Calculated properties

YbPd3 in Pm-3m by OFR2 -> unit cell volume 63.84 Å³, number of formula units Z 1
AcMgZn2 in Fm-3m, cubic by r²SCAN -> unit cell volume 386.7 Å³, number of atoms in the cell 16
In8AlGaP6Bi4 in C2, monoclinic by r²SCAN -> unit cell volume 1166 Å³, number of atoms in the cell 40, volume per atom 29.15 Å³
W3MoTe8 in Pm, monoclinic by PBE+D3(BJ) -> unit cell volume 295.4 Å³, number of formula units Z 1
VPt2Sb3 in R-3c, rhombohedral by r2SCAN+rVV10 -> unit cell volume (hexagonal axes) 745.6 Å³, number of atoms in the cell 36
AlNb3O6 in P1 by r²SCAN -> unit cell volume (20 atoms) 241.8 Å³, volume per atom 12.09 Å³
beta-HGaO2 in Pmn21, orthorhombic by GGA-PBEsol -> unit cell volume (Z = 2) 62.73 Å³
Zn2GaO3(NO3) in P-1 by r2SCAN+rVV10 -> unit cell volume (20 atoms) 225.4 Å³, volume per atom 11.27 Å³
Hf3SnO8 in P-43m, cubic by GGA-PBEsol -> unit cell volume (Z = 1) 131.8 Å³
VFe in Pm-3m by GGA-PBEsol -> unit cell volume 23.14 Å³, number of atoms in the cell 2
Zn6InAl8Sb9Te6 in C2 by r2SCAN+rVV10 -> unit cell volume (Z = 2) 1749 Å³
MnBr2 in R-3m by r2SCAN+U+rVV10 -> unit cell volume (hexagonal axes, Z = 3) 242.4 Å³
Pb2SnSe3 in Cmmm, orthorhombic by MACE-MPA-0 (machine-learned potential) -> unit cell volume 705.2 Å³, number of formula units Z 4, volume per atom 29.39 Å³
Ag2CdSiS4 in I-42m by r²SCAN -> unit cell volume 356.3 Å³, number of atoms in the cell 16, volume per atom 22.27 Å³
Zn2Sn2P3Sb in C2, monoclinic by PBEsol+D3(BJ) -> unit cell volume (16 atoms) 374.5 Å³
AlTeI in Pnnm, orthorhombic by r2SCAN+rVV10 -> unit cell volume (Z = 4) 431.4 Å³
delafossite PdCoO2 in R-3m, rhombohedral by MACE-MPA-0 (machine-learned potential) -> unit cell volume (hexagonal axes) 131.9 Å³, number of formula units Z 3, volume per atom 10.99 Å³
PbSi5C2Ge4 in Pm by GGA-PBEsol -> unit cell volume (12 atoms) 216.6 Å³
Ca4LaC2 in I4/mmm, tetragonal by r²SCAN -> unit cell volume 441.0 Å³, number of atoms in the cell 14
Hf2TiNbN4 in P2/m by r²SCAN -> unit cell volume 87.29 Å³, number of formula units Z 1, volume per atom 10.91 Å³
InBSb2 in P3m1, trigonal by PET-OMat-S (machine-learned potential) -> unit cell volume 103.1 Å³, number of formula units Z 1
LiBC in P63/mmc by PET-OMAD-S (machine-learned potential) -> unit cell volume 44.88 Å³, number of formula units Z 2
D022 TaNi3 by HSE -> unit cell volume (8 atoms) 95.56 Å³
BiSbTe3 in Cc, monoclinic by revTPSS -> unit cell volume 661.1 Å³, number of formula units Z 4
Ge2Sn3Si3 in R3m by GFN1-xTB (tight binding) -> unit cell volume (hexagonal axes) 635.5 Å³, number of formula units Z 3
In6P3As2Sb in P3m1, trigonal by PW91 -> unit cell volume (Z = 1) 353.8 Å³
B2 ZrPd by PET-OMat-S (machine-learned potential) -> unit cell volume 37.59 Å³, number of formula units Z 1
Nb3Re2 in P4/mmm, tetragonal by r²SCAN -> unit cell volume (Z = 2) 165.9 Å³
vanadium(IV) selenide (VSe2) in C2/m, monoclinic by r2SCAN+rVV10 -> unit cell volume 126.2 Å³, number of atoms in the cell 6
WMoAl10 in P312, trigonal by EAM (force field) -> unit cell volume 203.7 Å³, number of atoms in the cell 12
wurtzite ZnS in P63mc by PET-MAD-S 1.6 (machine-learned potential) -> unit cell volume (Z = 2) 78.43 Å³, volume per atom 19.61 Å³
NaCl-type strontium monosulfide by r²SCAN -> unit cell volume 220.8 Å³, number of formula units Z 4